We ran r2SCAN+rVV10 on Au₂Mg₂Ca (space group I4/mmm) and found that its conventional cell volume (10 atoms) is 219.5 Å³.

We ran r2SCAN+D3(BJ) on ordered P₂Se₀.₂₅S₀.₇₅ (space group P1) and found that its conventional cell volume (12 atoms) is 268.5 Å³.

When Ti₄C₂S₃ (space group P6₃/mmc) is calculated with r2SCAN meta-GGA, the conventional cell volume is 256.3 Å³ and the number of atoms in the cell is 18.

We ran r2SCAN+rVV10 on Bi₄Al₂Ba₃ (space group C2/c) and found that its conventional cell volume is 1360 Å³, its number of formula units Z is 4 and its volume per atom is 37.78 Å³.

When Ba₃As₂O₈ (space group R3̄m) is calculated with DFT (PBEsol), the conventional cell volume (hexagonal axes, Z = 3) is 605.9 Å³.

When FrOH·H₂O (space group Amm2) is calculated with r2SCAN meta-GGA, the conventional cell volume is 161.4 Å³, the number of atoms in the cell is 12 and the volume per atom is 13.45 Å³.

When AlCoRuZr (space group F4̄3m) is calculated with DFT (PBEsol), the conventional cell volume (Z = 4) is 229.0 Å³.

When Zn₄HgS₂Te₃ (space group Cm) is calculated with PET-OMat-S (machine-learned potential), the conventional cell volume is 533.7 Å³ and the number of atoms in the cell is 20.

When SnSSe (space group C2/m) is calculated with PBE+D3(BJ), the conventional cell volume (Z = 4) is 289.0 Å³ and the volume per atom is 24.08 Å³.

When Ga₂Ta (space group P4/mmm) is calculated with PET-OMat-S (machine-learned potential), the conventional cell volume (Z = 1) is 62.77 Å³.

We ran r2SCAN meta-GGA on AlCo₃Mo₂ (space group Cmmm) and found that its conventional cell volume is 147.5 Å³ and its number of formula units Z is 2.

When CaPd2P2 (space group I4/mmm) is calculated with DFT-LDA, the conventional cell volume (10 atoms) is 158.8 Å³.

When MgSiN2 (space group R3m) is calculated with DFT (PBE), the conventional cell volume (hexagonal axes) is 132.8 Å³ and the number of formula units Z is 3.

When Sn₄GeTe₄Se (space group R3m) is calculated with HSE06+D3, the conventional cell volume (hexagonal axes) is 865.5 Å³ and the number of formula units Z is 3.

We ran MACE-MPA-0 (machine-learned potential) on Bi₂O₂ClBr (space group P4mm) (remark: doubtful: it relaxed to a cell whose proportions differ from the given one's by over 8%) and found that its conventional cell volume is 137.4 Å³, its number of formula units Z is 1 and its volume per atom is 22.89 Å³.

When RbGaAsH (space group P63mc) is calculated with r2SCAN meta-GGA, the conventional cell volume (8 atoms) is 184.5 Å³.

When Pb3S4 (space group Pbam) is calculated with r2SCAN-L, the conventional cell volume (14 atoms) is 378.0 Å³.

We ran r2SCAN meta-GGA on ZnSiO₃ (space group R32) and found that its conventional cell volume (hexagonal axes) is 266.1 Å³ and its number of formula units Z is 6.

We ran DFT (PBEsol) on ordered Sn₀.₅Ge₀.₅ (space group Imm2) and found that its conventional cell volume is 572.2 Å³ and its number of atoms in the cell is 20.

We ran MACE-MPA-0+D3(BJ) (machine-learned potential) on BaSrScSbO6 (space group Cm) and found that its conventional cell volume is 272.5 Å³ and its number of formula units Z is 2.

We ran r2SCAN meta-GGA on Ca₂Sb₂O₇ (space group C2/m) and found that its conventional cell volume is 354.8 Å³ and its number of atoms in the cell is 22.

When C16H13AuCl4N2 (space group Pc) is calculated with r2SCAN+rVV10, the conventional cell volume is 854.6 Å³ and the number of atoms in the cell is 72.

We ran DFT-LDA on CoV₂YH₆ (space group Amm2) and found that its conventional cell volume is 152.0 Å³, its number of formula units Z is 2 and its volume per atom is 7.600 Å³.

We ran HSEsol on Cu₂Ge₃ (space group P6₃/mmc) and found that its conventional cell volume is 159.4 Å³, its number of formula units Z is 2 and its volume per atom is 15.94 Å³.